First-principles data

At the r²SCAN+U+rVV10 level, Cu₂CoSbO₅ (space group P2₁/c) (remark: the magnetic order is undecided) shows a magnetic moment per atom of 0.22 μ_B/atom.